Calculated properties

Calculations on a (221)-oriented cubic perovskite LaCuO₃ surface (a half layer of CuO₂ termination above LaO, from the bulk band edges) with r2SCAN meta-GGA yield a CBM depth below vacuum of 5.1 eV.

Calculations on Ti_Al in Sr₃Al₂P₄ (space group C2/c) (25% Ti) with HLE17 yield a total magnetic moment per cell of 1 Bohr magnetons and a largest atomic spin magnetic moment of 0.943 Bohr magnetons.

Calculations on Ni₅AuAl₆ (space group Cmmm) with r2SCAN meta-GGA yield an ε1 at 633 nm of 4.7 and an Im(ε) at 633 nm of 9.7.

With r2SCAN meta-GGA, we obtain for Ba₂Au₃Zn₄Al (space group P-4m2) an optical reflectivity R at 450 nm of 62 %, an optical reflectivity R at 550 nm of 64 %, an optical reflectivity R at 633 nm of 68 % and an optical reflectivity R at 650 nm of 67 %.

Calculations on InGaTe₃ (space group Cc) with r²SCAN+rVV10 yield a n(Te 5s) per atom summed over filled states of 1.7, a DOS-weighted average of E − E_VBM over occupied Te 5s states of -11.04 eV, a n(Te 5p) per atom summed over filled states of 4.2 and a DOS-weighted average of E − E_VBM over occupied Te 5p states of -2.56 eV.

Calculations on Mn₂Te₃ (space group P2₁/m) with r2SCAN meta-GGA yield a 11 component of the elastic stiffness tensor in Voigt notation of 57.0 GPa, a 12 component of the elastic stiffness tensor in Voigt notation of 21.7 GPa, a 13 component of the elastic stiffness tensor in Voigt notation of 26.1 GPa, a 22 component of the elastic stiffness tensor in Voigt notation of 67.5 GPa, a 23 component of the elastic stiffness tensor in Voigt notation of 27.9 GPa and a 33 component of the elastic stiffness tensor in Voigt notation of 55.1 GPa.

With r²SCAN+rVV10 with HSE06 band edges, we obtain for single-layer MoSi₂N₄ on a RhTe₂ electrode (remark: this method failed a lab check: a barrier's change between two contacts, against spectra) a Schottky barrier Φn of 1.429 eV and a Schottky barrier Φp of 0.948 eV.

With r2SCAN meta-GGA, we obtain for PrPdSb (space group P6₃/mmc) a 11 component of the elastic stiffness tensor in Voigt notation of 163 GPa, a 12 component of the elastic stiffness tensor in Voigt notation of 96.3 GPa, a 13 component of the elastic stiffness tensor in Voigt notation of 55.0 GPa, a 33 component of the elastic stiffness tensor in Voigt notation of 102 GPa and a 44 component of the elastic stiffness tensor in Voigt notation of 35.9 GPa.

With r²SCAN+rVV10, we obtain for fcc Pt(100)/tetragonal Cr₅B₃(101) a work of separation of 5.72 J m-2, a minimum atom–atom distance between film and substrate of 2.03 Å and a work function difference (Pt minus Cr₅B₃) of 1.30 eV.

With r2SCAN meta-GGA, we obtain for Li₆BeO₄ (space group P6₃mc) an in-plane (ab) hole effective mass of 4.8 m_0 and a c-axis hole effective mass of 2.3 m_0.

With r2SCAN meta-GGA, we obtain for the 119Sn Mössbauer spectrum of Ba3Al2Sn3 (space group Cmcm) a ⟨δ⟩ relative to CaSnO₃ or SnO₂ of 2.01 mm/s.

With r²SCAN+U, we obtain for CsIn₂NpBr₆ (space group R3) a magnetic moment of 0.4 μB per atom.

Calculations on La₂BiSbTe₂ (space group P-4m2) with r²SCAN+rVV10 (remark: metallic, and in good metals electrons carry most of the heat) yield a bulk-to-shear modulus ratio of 1.80, a longitudinal elastic wave velocity (vl) of 3.67 km s⁻¹, a transverse sound velocity of 2.07 km s⁻¹, a vm of 2.31 km s⁻¹, a Debye temperature θD of 217 K and a minimum lattice thermal conductivity of 0.43 W/m-K.

Calculations on ordered BeSe₀.₅S₀.₅ (space group P-4m2) (at 300 K) with r2SCAN meta-GGA yield a median heat-carrier MFP of 210 nm, a median group velocity vg of the heat carriers of 3.7 km s⁻¹ and a median phonon lifetime (heat-carrying modes) of 56 ps.

With r²SCAN+rVV10, we obtain for Cs₂NpO₄ (dicesium neptunate) (space group I4/mmm) a cutoff MFP giving half of the total lattice thermal conductivity at 300 K by the BTE with the r2SCAN meta-GGA of 13.2 nm and a fractional four-phonon contribution to the inverse lifetime of heat-carrying phonons at 300 K from Boltzmann transport theory at the r2SCAN level of 8.8 %.

With r2SCAN meta-GGA, we obtain for Y₂PdSi₃ (space group Fmmm) an average atomic basin volume of yttrium from Bader analysis of 15.5 Å3, an average atomic basin volume of palladium from Bader analysis of 23.8 Å3 and an average atomic basin volume of silicon from Bader analysis of 20.6 Å3.

Calculations on Y₃CSb (space group Cmmm) with r2SCAN meta-GGA yield an ε1 at 633 nm of 6.1 and an Im(ε) at 633 nm of 10.

With PET-OMAD-S (machine-learned potential), we obtain for Ru₆CuRhAl₁₆ (space group C2/m) (+2% biaxial strain in the (001) plane) an E_strain of 5.694 meV/atom and a direction-averaged in-plane stress σip (positive for tension) of 3.320 GPa.

With r²SCAN with HSE06 band edges, we obtain for largely disordered Pb3Al on amorphous Al2O3 with 4.5 O/nm² between them (remark: a learned potential made the glass; doubtful) a Schottky barrier Φp of 3.751 eV.

Calculations on Sr₃Au₄Bi₂ (space group C2/m) with r²SCAN+rVV10 (remark: metallic, and in good metals electrons carry most of the heat) yield a bulk-to-shear modulus ratio of 2.28, a longitudinal elastic wave velocity (vl) of 2.94 km s⁻¹, a transverse sound velocity of 1.55 km s⁻¹, a vm of 1.73 km s⁻¹, a Debye temperature θD of 170 K and a minimum lattice thermal conductivity of 0.37 W/m-K.

With r2SCAN meta-GGA, we obtain for Zr₃Ir₂PdZnIn₂ (space group Amm2) a cell volume per atom of 18 Å³/atom.

Calculations on Pd6Cu2Ga (space group Fmmm) with r2SCAN meta-GGA yield a dNN(Pd–Cu) of 2.55 Å and a dNN(Pd–Ga) of 2.56 Å.

Calculations on Y2MoC2 (space group P42/mnm) with r2SCAN meta-GGA yield a bulk resistivity times mean free path along the axis where the product is largest of 33.8 ×10⁻¹⁶ Ω m².

With r2SCAN meta-GGA, we obtain for Y₂Ir₉B₆ (space group P6/mmm) a 11 component of the elastic stiffness tensor in Voigt notation of 423 GPa, a 12 component of the elastic stiffness tensor in Voigt notation of 167 GPa, a 13 component of the elastic stiffness tensor in Voigt notation of 151 GPa, a 33 component of the elastic stiffness tensor in Voigt notation of 541 GPa and a 44 component of the elastic stiffness tensor in Voigt notation of 132 GPa.